Calculated properties

| crystal | functional | unit cell volume [Å³] | number of formula units Z |
|---|---|---|---|
| cubic ZnS | PBEsol | 153.3 | 4 |